{"formula": "indium gallium aluminum phosphide (InGa2AlP4)", "sg": "No. 156", "xc": "r2SCAN", "unit cell volume [Å³]": 173.2, "number of formula units Z": 1}
{"formula": "Sc3Te3Se", "sg": "No. 214", "xc": "r2SCAN+rVV10", "cell volume V [Å³]": 1473, "number of atoms in the cell": 56}